Simulation summary

r2SCAN predicts that Pd4Ag3Zn (I4/mmm, No. 139) has a density of states at the Fermi level of 0.23 per eV per atom.
r2SCAN gives Tl2HfF6 (P-3m1) a calculated VBM–CBM gap of 5.40 eV.
PET-OMat-S (machine-learned potential) predicts that MgZnGa4Se6Te2 (C2, No. 5) has a speed of sound (shear waves, polycrystal) of 2.064 km/s and an elastic Debye temperature θD of 226.0 K.
r2SCAN gives SrCaY2S4 (P2/m, No. 10) a PDOS(EF) of strontium 4d orbitals per eV per atom of Sr of 0.33, a PDOS(EF) of calcium 3d orbitals per eV per atom of Ca of 0.27, a PDOS(EF) of yttrium 4d orbitals per eV per atom of Y of 0.86 and a PDOS(EF) of sulfur 3p orbitals per eV per atom of S of 0.058.
r2SCAN gives Na2BeSiO4 (P2_1/c, No. 14) a hull distance of 0.0 meV/atom, a cohesion energy of 5.43 eV per atom and a ρ of 2.85 g/cm³.
r2SCAN predicts that ZrTi2Al5 (I4/mmm, No. 139) has a shear modulus of 85.8 GPa, an elastic modulus of 206 GPa, a transverse contraction ratio of 0.20, a ρ of 4.02 g/cm³, a bulk modulus (K) of 115 GPa and a universal anisotropy factor AU of 0.24.
HSE06 predicts that Ag diffusing interstitially in rutile germanium dioxide (1+ charge state) has a ΔEm ([0 0 1] direction) of 0.17 eV.
r2SCAN gives GaAlN2 (R3m, No. 160) ((0001) in-plane biaxial strain of -1%) a lowest Γ-point phonon frequency excluding acoustic modes (imaginary reported as negative) of 182.1 cm-1, an isotropic average of the lattice thermal conductivity tensor at 300 K of 169.2 W/mK, a lattice thermal conductivity κ⊥ (normal to c) at 300 K of 190.8 W/mK, a lattice thermal conductivity in the c direction at 300 K of 126.1 W/mK and a direction-averaged lattice contribution to the thermal conductivity at 300 K with every element isotopically pure of 186.4 W/mK.
r2SCAN+rVV10 predicts that the (001) facet of GaAlSb2 (P-4m2, No. 115) (terminated by a half layer of Ga, with Sb beneath) has a direction-averaged surface stress (tensile positive) of 0.3 N/m.
r2SCAN gives Mn6NiGaN2 (Fm-3m, No. 225) (remark: metallic, and in good metals electrons carry most of the heat) a B/G of 1.57, a longitudinal acoustic velocity of 6.39 km/s, a speed of sound (transverse waves) of 3.75 km/s, an average speed of sound of 4.16 km/s, a θD of 539 K and a lower limit of lattice thermal conductivity of 1.5 W/mK.
r2SCAN predicts that LaOsGe3 (I4mm, No. 107) has an absorptive part of the interband relative permittivity at 0.5 eV of 9.1, an absorptive part of the interband relative permittivity at 0.75 eV of 17, an absorptive part of the interband relative permittivity at 1 eV of 30, an absorptive part of the interband relative permittivity at 1.25 eV of 23, an absorptive part of the interband relative permittivity at 1.5 eV of 19 and an absorptive part of the interband relative permittivity at 2 eV of 28.
r2SCAN predicts that TaCuSi (Imma, No. 74) has an absorptive part of the interband relative permittivity at 3 eV of 16 and an absorptive part of the interband relative permittivity at 5 eV of 10.
r2SCAN+rVV10 predicts that BaSrAu2Sb2 (P-3m1, No. 164) has a density of states at the Fermi energy including spin-orbit interaction of 0.02 per eV per atom.
HSE06 gives Y on the Al site next to Ti on the Al site in 2H-aluminum nitride a binding energy of the complex (p-type limit, EF = Ev, isolated defects minus complex) of 0.01 eV, a binding energy of the complex (EF = Ev + Eg/2, isolated defects minus complex) of 0.12 eV, a binding energy of the complex (n-type limit, EF = Ec, isolated defects minus complex) of 0.22 eV and a binding energy of the complex (neutral pair from neutral constituents, isolated defects minus complex) of 0.14 eV.
PBEsol gives NaTlCdSe2 (C2/m, No. 12) a lowest Γ-point phonon frequency excluding acoustic modes (imaginary reported as negative) of 27.88 cm-1.
r2SCAN predicts that NiIr2Pd (R-3m, No. 166) has a shortest Ni–Ir distance of 2.55 Å and a dNN(Pd–Pd) of 2.70 Å.
r2SCAN predicts that Mg2Rh5GaB2 (P4/mbm, No. 127) has an absorptive part of the interband relative permittivity at 0.5 eV of 60, an absorptive part of the interband relative permittivity at 0.75 eV of 44, an absorptive part of the interband relative permittivity at 1 eV of 28, an absorptive part of the interband relative permittivity at 1.25 eV of 17, an absorptive part of the interband relative permittivity at 1.5 eV of 16 and an absorptive part of the interband relative permittivity at 2 eV of 16.
r2SCAN gives Mg3Rh4Zn (R-3m, No. 166) a Vzz(Zn) of -0.21 ×10²¹ V/m², an electric field gradient asymmetry η at the zinc nucleus of 0.00, an absolute value of the nuclear quadrupole coupling constant of zinc of 0.611 MHz and a highest Zn NQR frequency of 0.183 MHz.
r2SCAN with HSE06 band edges predicts that Cr on the Mg site in Mg3HgS4 (P-43m, No. 215) (remark: further charges may be stable) has an unpaired-electron count n_unp at a net charge of +2 of 2, an unpaired-electron count n_unp at a net charge of +1 of 3 and an unpaired-electron count n_unp at a net charge of 0 of 4.
r2SCAN predicts that Rh2Cu3Zn3 (Pmmm) has a dNN(Cu–Cu) of 2.55 Å, a shortest Rh–Zn distance of 2.56 Å and a shortest Cu–Zn distance of 2.58 Å.
r2SCAN shifted to the HSE06 gap gives Rb2BaPu3O12 (R-3m, No. 166) a direct absorption onset at α = 1 μm⁻¹ of 2.83 eV, a calculated absorption onset energy minus bandgap of 0.02 eV, a direct absorption onset at α = 10 μm⁻¹ of 2.84 eV, a direct absorption coefficient at 589 nm of 0.00 per μm and a limiting efficiency of a 0.5-micrometre-thick solar cell based on the direct absorption spectrum of 6.4 %.
r2SCAN with HSE06 band edges predicts that an O vacancy in HfZr3O8 (P1, No. 1) (1a site at x = 0.34, y = 0.36, z = 0.4, growth conditions giving the lowest defect formation energy) (remark: further charges may be stable) has an E_form at the VBM (q = +2) of -6.38 eV, an E_form at the VBM (q = +1) of -2.89 eV, an E_form at the VBM (q = 0) of 1.13 eV, an E_form at the VBM (q = -1) of 6.01 eV and an E_form at the VBM (q = -2) of 10.96 eV.
r2SCAN + SOC predicts that Nd2Zn6Ge3 (P-62m, No. 189) (remark: The undoped crystal's own electrons and holes change the coefficient by 10 μV/K or more up to 10²⁰ per cm³ at 300 K, up to 10²¹ at 600 K and up to 10²¹ at 900 K, and the second set's often at heavier doping and lower temperature too. Those values, of which some even have their sign reversed, hang on the overlap, and on giving electrons and holes the same relaxation time. r2SCAN can close a real gap) has a Seebeck coefficient at zero doping and T = 300 K of -17 μV/K, a Seebeck coefficient at zero doping and T = 600 K of -16 μV/K and a Seebeck coefficient at zero doping and T = 900 K of -9 μV/K.
r2SCAN predicts that Pd13Te2 (P-1, No. 2) has a volume of 15.9 Å³/atom.
r2SCAN+rVV10 gives YScC (P2_1/m, No. 11) a shortest Sc–C distance of 2.29 Å and a shortest Y–C distance of 2.46 Å.
r2SCAN+U gives CuNiP2O7 (C2, No. 5) a stiffness matrix element C11 of 183 GPa, a stiffness matrix element C12 of 67.0 GPa, a stiffness matrix element C13 of 91.9 GPa, a stiffness matrix element C22 of 271 GPa, a stiffness matrix element C23 of 138 GPa and a stiffness matrix element C33 of 238 GPa.
r2SCAN+rVV10 gives the (10-1) surface of InTe2Se (P21/m) (ending in TeSe over Te) a work function Φ of 5.44 eV.
HSE06 gives farringtonite magnesium phosphate (P2_1/c, No. 14) a calculated VBM–CBM gap of 7.12 eV.
r2SCAN+rVV10 predicts that Fm-3m Pt(111) on P63/mmc WS2(0001) (remark: this method failed a lab check: work of separation) has a W_sep of 0.904 J/m^2.
r2SCAN+U gives RaMnF4 (Cmc2_1, No. 36) a magnitude of the spin contribution to the manganese magnetic moment in the presence of SOC of 4.20 Bohr magnetons.
r2SCAN+rVV10 gives YHf2NbO8 (I-4, No. 82) a volume of 11.5 Å³/atom.
r2SCAN+rVV10 gives SiS2 (100) (Ibam) grown on MoS2 (0001) (R3m) a W_sep of 0.15 J/m^2, a shortest interfacial contact distance of 3.47 Å and an interface dipole Δ of -0.13 eV.